hybrid DFT (HSE06) run on ZnMg2O3 (P2/m) finished: unit cell volume (Z = 2) = 113.5 Å³
BEEF-vdW run on Hf2Nb5 (R-3m) finished: cell volume (hexagonal axes, Z = 3) = 404.3 Å³
PBEsol+D3(BJ) run on Zn2BeCdS4 (P3m1) finished: unit cell volume (8 atoms) = 149.3 Å³, volume per atom = 18.66 Å³
DFT (r2SCAN) run on CsSc2ZrSbTe3 (R3m) finished: unit cell volume (hexagonal axes, Z = 3) = 727.0 Å³
DFT-PBEsol run on BiIn2O5 (C2/c) finished: unit cell volume = 452.1 Å³, number of atoms in the cell = 32
DFT (r2SCAN) run on Y4RhSe3 (Cmmm) finished: cell volume = 388.6 Å³, number of formula units Z = 2, volume per atom = 24.29 Å³
r²SCAN+rVV10 run on Ca3C6ICl5 (R3m) finished: unit-cell volume (hexagonal axes) = 963.9 Å³, number of formula units Z = 3
GFN1-xTB (tight binding) run on Al3Ga2P2As3 (R3m) finished: volume of the conventional unit cell (hexagonal axes) = 664.9 Å³, number of formula units Z = 3
DFT-PBEsol run on LaCoGe2Si (I4mm) finished: volume of the conventional unit cell (10 atoms) = 175.2 Å³, volume per atom = 17.52 Å³
r²SCAN+rVV10 run on IrGaSe3 (P21/m) finished: unit cell volume (10 atoms) = 229.7 Å³, volume per atom = 22.97 Å³
HSE06+D3 run on P4O3 (Pnma) finished: unit-cell volume = 486.4 Å³, number of formula units Z = 4
DFT (r2SCAN) run on La2MnIr4Si3 (P-4m2) finished: volume of the conventional unit cell = 178.0 Å³, number of formula units Z = 1
DFT-PBEsol run on In4SrAs2 (C2/m) finished: unit cell volume (Z = 2) = 364.3 Å³
SCAN+rVV10 run on GeTe2 (I4/mmm) finished: unit cell volume = 352.0 Å³, number of atoms in the cell = 12, volume per atom = 29.33 Å³
r²SCAN+rVV10 run on Cd3K2Te4 (Pnma) finished: unit-cell volume (Z = 4) = 1247 Å³, volume per atom = 34.65 Å³
DFT (r2SCAN) run on Ru3MoB8 (Pmm2) finished: unit cell volume = 107.6 Å³, number of formula units Z = 1, volume per atom = 8.970 Å³
DFT-PBEsol run on PdNiCu2Sn4 (P-3m1) finished: cell volume (Z = 1) = 145.8 Å³, volume per atom = 18.22 Å³
DFT-PBEsol run on NbTiSi4 (Amm2) finished: conventional cell volume (Z = 2) = 171.8 Å³
DFT (r2SCAN) run on zinc blende mercuric selenide (F-43m) finished: cell volume V = 236.4 Å³, number of formula units Z = 4
PET-OMat-S (machine-learned potential) run on Pt3Ti2 (Cmcm) finished: volume of the conventional unit cell (20 atoms) = 317.2 Å³
DFT-PBEsol run on silver(I) iodide (AgI) (Fm-3m) finished: conventional cell volume = 215.8 Å³, number of atoms in the cell = 8
DFT (r2SCAN) run on AlLiGeTe4 (I-4) finished: volume of the conventional unit cell = 459.9 Å³, number of formula units Z = 2
r²SCAN+U run on VCl4 (P21/c) finished: unit cell volume (20 atoms) = 622.0 Å³
r²SCAN+rVV10 run on AgTi (Pmma) finished: cell volume V = 67.67 Å³, number of formula units Z = 2